{"compound": "Ni3Sn-type Ti3In", "system": "tungsten incorporated on the titanium sublattice, site fraction 1/18", "method": "r2SCAN+SOC", "near-Fermi-level density of states (DOS, window half-width ≈ 0.4 eV) [states/eV per atom]": 1.100}
{"compound": "NiAlSi", "space_group": "F-43m, No. 216", "method": "isotropic Eliashberg theory in PBEsol", "isotropic Eliashberg Tc [K]": 0.1}
{"compound": "CrB-type NiB", "method": "HSEsol", "softest optical mode frequency at q = 0 (negative if unstable) [cm-1]": 205.9}
{"compound": "Ag6SbO6", "space_group": "P-31c, No. 163", "method": "r²SCAN", "total spin moment (SOC included) [μB per formula unit]": 0.98}
{"compound": "TiMoAlC", "space_group": "P-3m1", "method": "optB88-vdW", "near-Fermi-level density of states (DOS, window half-width ≈ 0.2 eV) [states/eV per atom]": 0.317}
{"compound": "Rb3Li2VF8", "space_group": "P-3m1, No. 164", "method": "HSE06", "max. abs. magnetic moment per V atom (within atomic spheres) [μ_B]": 1.55}
{"compound": "C22H16CoN14S2", "space_group": "P-1, No. 2", "method": "r2SCAN+rVV10", "C44 [GPa]": 11.8, "C55 [GPa]": 10.0, "C66 [GPa]": 6.3, "C14 [GPa]": -3.9, "C15 [GPa]": 1.2, "C16 [GPa]": 2.6}
{"compound": "CdAlBiTe", "space_group": "R3m, No. 160", "system": "neutral bismuth vacancy defect, bismuth chemical potential at its upper limit", "method": "r2SCAN+rVV10", "remark": "ends as Cd on Bi's site beside a vacancy of Cd", "energy of formation [eV]": 2.64}